DFT results

crystal & space group & method & result \\
\hline
A15 V$_{3}$Au & - & mBEEF & cell volume (8 atoms) 111.9 Å³; volume per atom 13.99 Å³ \\
monoclinic BaSr$_{7}$Sn$_{16}$ & Pm, no. 6 & HSE03 & cell volume 811.8 Å³; number of formula units Z 1 \\